First-principles data

Q: What does PBE give for cubic PbSbO3 (space group Pm-3m)?
A: The volume of the conventional unit cell is 75.68 Å³ and the number of formula units Z is 1.

Q: What does PBEsol give for hexagonal CoHfP (space group P-62m)?
A: The unit cell volume (Z = 3) is 119.6 Å³.

Q: What does PET-MAD-S 1.6+D3(BJ) (machine-learned potential) give for monoclinic ZrHf2S4Se2 (space group C2)?
A: The unit-cell volume (Z = 2) is 423.3 Å³.

Task: estimate the r2SCAN+U result for triclinic V14Fe5O32 (space group P1).
Answer: volume of the conventional unit cell (51 atoms) 550.3 Å³

Task: estimate the GFN1-xTB (tight binding) result for hexagonal close-packed tin.
Answer: cell volume 40.07 Å³ and number of atoms in the cell 2

Task: estimate the r2SCAN+rVV10 result for rhombohedral AgAcTl2Te3 (space group R3m).
Answer: cell volume V (hexagonal axes) 743.8 Å³ and number of atoms in the cell 21

Task: estimate the r²SCAN result for hexagonal Ga2Au2HfBa (space group P-6m2).
Answer: unit-cell volume 137.0 Å³ and number of formula units Z 1

Task: estimate the PET-OMat-S (machine-learned potential) result for fluorite-type cobalt disilicide.
Answer: unit cell volume 153.7 Å³, number of formula units Z 4 and volume per atom 12.81 Å³

Task: estimate the PET-MAD-S 1.6 (machine-learned potential) result for monoclinic KSbSe2 (space group C2/c).
Answer: conventional cell volume 536.4 Å³ and number of formula units Z 4

Task: estimate the PET-OMat-S (machine-learned potential) result for ferroelectric lithium tantalate (space group R3c).
Answer: unit-cell volume (hexagonal axes) 324.7 Å³ and number of formula units Z 6

Task: estimate the PBE result for AlGaSb2 (space group P-4m2).
Answer: volume of the unit cell (4 atoms) 121.6 Å³ and volume per atom 30.39 Å³

Task: estimate the PET-OMat-S (machine-learned potential) result for tetragonal BiCuMg (space group P4/nmm).
Answer: cell volume V (6 atoms) 130.0 Å³

Q: What does PBEsol+U give for cubic ZnTiF6 (zinc hexafluorotitanate) (space group Fm-3m)?
A: The unit cell volume is 467.0 Å³, the number of formula units Z is 4 and the volume per atom is 14.59 Å³.

Q: What does SevenNet-l3i5 (machine-learned potential) give for CsTlTcFCl5 (space group P4mm)?
A: The unit cell volume (18 atoms) is 540.4 Å³ and the volume per atom is 30.02 Å³.

Task: estimate the LDA result for Mg4Ga2AsPN8 (space group Pm).
Answer: cell volume V 180.6 Å³ and number of atoms in the cell 16

Q: What does r²SCAN give for hexagonal Pb3Y2La3 (space group P63/mcm)?
A: The volume of the conventional unit cell is 529.1 Å³, the number of atoms in the cell is 16 and the volume per atom is 33.07 Å³.

Q: What does r2SCAN+rVV10 give for trigonal Cr2MnK2Te5 (space group P3m1)?
A: The unit cell volume is 294.9 Å³, the number of formula units Z is 1 and the volume per atom is 29.49 Å³.

Task: estimate the HSE06 result for orthorhombic AlSc5N6 (space group Pmmm).
Answer: unit cell volume 130.0 Å³ and number of atoms in the cell 12

Task: estimate the r²SCAN result for rhombohedral Ir2RuY4 (space group R-3m).
Answer: unit cell volume (hexagonal axes, Z = 3) 468.3 Å³

Task: estimate the r²SCAN result for InGa7As8 (space group F-43m).
Answer: unit-cell volume 1500 Å³ and number of formula units Z 4

Q: What does r²SCAN give for hexagonal Cu3AsTe4 (space group P63mc)?
A: The unit cell volume (16 atoms) is 422.7 Å³.

Q: What does RPBE give for cubic AlIrMnTa (space group F-43m)?
A: The conventional cell volume is 232.0 Å³ and the number of formula units Z is 4.

Task: estimate the r2SCAN+D3(BJ)-ATM result for high-temperature tetragonal niobium oxide phosphate.
Answer: volume of the unit cell (14 atoms) 168.6 Å³

Task: estimate the PET-OMat-S (machine-learned potential) result for monoclinic Pd3Au4Fe2 (space group C2/m).
Answer: volume of the conventional unit cell (18 atoms) 285.5 Å³